First-principles data

Task: estimate the an optimally tuned hybrid (PBE-based, with a spin-orbit correction) result for aluminum tantalate (C2/m).
Answer: computed excess of the least direct gap over the band gap, by the optimally tuned hybrid 0.32 eV